First-principles data

PBEsol0 predicts that CaSnO3 (calcium tin oxide) (R3c) has a unit cell volume (hexagonal axes, 30 atoms) of 369.1 Å³.

optB88-vdW predicts that HfGe (Cmcm) has a unit cell volume of 149.4 Å³, a number of formula units Z of 4 and a volume per atom of 18.68 Å³.